DFT results

1. WMoO4 [P21]: r2SCAN meta-GGA smallest principal value of ħω_p 1.58 eV, flat-surface solar absorptance 60 %, visible light transmittance of a film 200 nm thick 1 %
2. RbLuMgSe3 [Cmcm]: r2SCAN+rVV10 mean atomic volume 28.4 Å³ per atom
3. Rb3VO8 [I-42m]: r2SCAN meta-GGA (remark: doubtful) mh* (harmonic average over directions) 4.538 m₀
4. NaLi2Sb [Fm-3m], at 7.5 GPa: r2SCAN0 computed minimum direct band gap 4.153 eV
5. Fr2PoI4Br2 [I4/mmm]: r2SCAN meta-GGA theoretical density 5.29 g/cm³, decomposition energy (negative if stable) 7 meV atom⁻¹
6. Sm2Lu2BiSb [I4mm]: r2SCAN meta-GGA (remark: 4f moments left out; the magnetic order is undecided) maximum magnetic moment on an individual atom 0.22 μ_B, magnetization 0.07 T, magnitude of the spin polarisation of the Fermi-level density of states 11 %, energy advantage of parallel spin alignment over the best alternative arrangement 1 meV per magnetic atom
7. 2H-SiC, under biaxial strain of -2.25% in the (10-10) plane: DFT (PBEsol) lowest Γ-point phonon frequency excluding acoustic modes (imaginary reported as negative) 248.4 cm-1, lattice thermal conductivity at 300 K, averaged over x, y and z 648.8 W/(m K), 300 K lattice thermal conductivity (LTC) transverse to the c axis 669.7 W/(m K), c-axis component of the lattice thermal conductivity tensor at 300 K 607.1 W/(m K), mean phonon thermal conductivity κph at 300 K, excluding phonon-isotope scattering 746.9 W/(m K) [observed: unstrained SiC (6H, P63mc): thermal conductivity 490 W/(m K) (single crystal, in the basal plane, 300 K, high purity), thermal conductivity 273 W/(m K) (single crystal, along c, 300 K, semi-insulating); unstrained SiC (phase not stated): thermal conductivity 4.9 W/(cm K), or 490 W/(m K) (approximate)]
8. gamma-CuBr [F-43m]: r2SCAN meta-GGA magnetization M 0.00 Bohr magnetons per atom